Computed values

At the PBEsol level, a (100) film of Sc2Au2Zn3 (about 9 Å thick (on the ordered crystal's own axes), with Ag for the outermost Au) shows a work function φ of 3.57 eV. According to r2SCAN, the (110) surface of A15 V3Ga in Pm-3n (ending in half a plane of V over 2 Ga) has a work function φ of 4.15 eV. According to r2SCAN, the (0001) face of TiP-type HfP (a half-occupied layer of P termination above Hf) has a work function φ of 5.28 eV. At the PBEsol level, a (0001) thin film of Au2 Mg4 Pd1 (slab thickness of about 15 Å, surface indexed in the ordered cell) shows a work function φ of 3.50 eV. At the r2SCAN level, the (010) surface of Co3Pt5 in Cmmm (ending in Co2Pt2 over CoPt3) shows a work function φ of 5.06 eV. At the r2SCAN level, the (100) face of C1 La2 P1 in P1, No. 1 (La termination above La and CP) shows a work function φ of 2.43 eV. At the HISS level, the (101̄0) face of Ag1 In1 Sr1 in P6̄2m, No. 189 (20.2 Å thick layer) shows a work function φ of 2.61 eV. At the r2SCAN level, the (105) face of As2 Co2 Pr1 in I4/mmm, No. 139 shows a work function φ of 3.45 eV. According to r2SCAN, the (0001) surface of PdAu8Zn6 in R-3 (10.6 Å film) has a work function φ of 4.86 eV.